DFT results

## NaCl-type lithium bromide
r2SCAN results
unit cell volume: 162.4 Å³
number of formula units Z: 4
volume per atom: 20.31 Å³

## Sc2RuPd (Fm-3m)
r2SCAN results
volume of the unit cell (16 atoms): 270.3 Å³

## orthorhombic BeMg2O3 (Imm2)
PBEsol results
unit cell volume (12 atoms): 120.9 Å³

## GeSi2O6 (C222)
rigid-ion Morse (force field) results
volume of the conventional unit cell (Z = 2): 268.0 Å³

## tetragonal As4CdGeIn2 (I-42m)
PBEsol results
unit cell volume (16 atoms): 424.1 Å³

## monoclinic Ge2RuY (P2_1/m)
r2SCAN results
unit-cell volume: 154.2 Å³
number of atoms in the cell: 8

## tetragonal Ga2SeSi (I-42d)
r2SCAN results
volume of the unit cell (16 atoms): 370.4 Å³

## rhombohedral NaS2Th (R-3m)
r2SCAN+rVV10 results
volume of the unit cell (hexagonal axes): 281.6 Å³
number of formula units Z: 3
volume per atom: 23.47 Å³